DFT results

Tl replacing Pb (Tl_{Pb}) in Pb₂SmAl₃O₈ [Pn-3m] was studied in HSE06 (remark: The perfect crystal gains by a distortion that a defect or a carrier set off in another calculation, so it is probably unstable at 0 K, and these numbers are for the undistorted form; 4f levels left out), where its charge-state transition level (−1/+1) referenced to the VBM equals 1.29 eV and its charge-state transition level (−1/+1) under the CBM equals 2.79 eV.